Computed values

Ni3(PO4)2 [P21/c]
functional: r²SCAN+U
magnetization M: 0.00 μB per atom

Sr2FeRhO6 [R-3, No. 148]
functional: r²SCAN+U
magnetization M: 0.70 μB per atom

Y2FeSi2 [Immm]
functional: r2SCAN meta-GGA
magnetization M: 0.00 μB per atom

AgInAl4Se8 [C2, No. 5]
functional: r2SCAN meta-GGA
magnetization M: 0.00 μB per atom